Benchmark for pyrite FeS2

C11
- calculated, LDA: 487 GPa
- calculated, HSE06+D3: 417 GPa
- calculated, vdW-DF3-opt2: 420 GPa
- calculated, vdW-DF: 342.2 GPa
- calculated, PBE0: 367 GPa
- calculated, GGA-PBE: 399.6 GPa
- calculated, optB88-vdW: 388 GPa
- calculated, HSE: 368 GPa
- calculated, PET-OMAD-S (machine-learned potential): 403.8 GPa
- calculated, r²SCAN: 406.8 GPa
- calculated, r²SCAN+D3: 426 GPa
- calculated, PET-MAD-S 1.6 (machine-learned potential): 362.9 GPa
- calculated, GGA-PBEsol: 455.6 GPa
- calculated, AM05: 460 GPa
- expt.: 361 GPa (cubic, single crystal)
- expt.: 379.4 GPa (pyrite, single crystal, 298 K)

Formation energy
- calculated, PBE0: -0.445 eV/atom
- calculated, PET-OMat (a learned potential that was trained on PBE), at its own relaxed structure and not DFT's: -0.505 eV/atom
- calculated, PBE+D3: -0.691 eV/atom
- calculated, r²SCAN-L: -0.552 eV/atom
- calculated, GGA-PBEsol: -0.708 eV/atom
- calculated, r²SCAN+rVV10: -0.564 eV/atom
- calculated, r²SCAN0: -0.418 eV/atom
- calculated, B3LYP: -0.394 eV/atom
- calculated, BLYP: -0.377 eV/atom
- calculated, revPBE+D3: -0.756 eV/atom
- calculated, MACE-MPA-0 (a learned potential that was trained on PBE), at its own relaxed structure and not DFT's: -0.471 eV/atom
- calculated, r²SCAN: -0.507 eV/atom
- calculated, LDA: -0.92 eV/atom
- calculated, HSE: -0.434 eV/atom
- expt.: -178.2 kJ/mol, or -0.6156 eV/atom (formation enthalpy)
- expt.: -174 kJ/mol, or -0.601 eV/atom (formation enthalpy)
- expt.: -177.9 kJ/mol, or -0.6146 eV/atom (formation enthalpy, 298 K)
- expt.: -178 kJ/mol, or -0.615 eV/atom (formation enthalpy, pyrite, 298 K)

Heat capacity at 300 K
- calculated, PET-OMAD-S (machine-learned potential): 62.04 J/(K mol FeS2)
- calculated, GGA-PBEsol: 60.78 J/(K mol FeS2)
- expt.: 62.2 J/(mol K) (heat capacity, pyrite, 298.15 K)
- expt.: 62.17 J/(mol K) (heat capacity, 298 K)
- expt.: 61.74 J/(mol K) (heat capacity, pyrite, powder, 293.71 K)